C9H3N3 (#15) / r²SCAN+rVV10 / energy separation ΔE to the next valence band: 0.00 eV
Ag2BiAsS4 (#74) / r2SCAN meta-GGA / energy separation ΔE to the next valence band: 0.27 eV
C28H22Ag2Cl2O8 (P-1) / r²SCAN+rVV10 / energy separation ΔE to the next valence band: 0.80 eV
C18H8F6N2 (P21/c) / r²SCAN+rVV10 / energy separation ΔE to the next valence band: 0.00 eV